At the HSE06+D3 level, carbon diselenide (CSe2) [P42/mnm] shows an atomic volume of 36 Å^3/atom.
According to rev-vdW-DF2, 1T-platinum disulfide has an E_exfol of 23.19 meV/Å².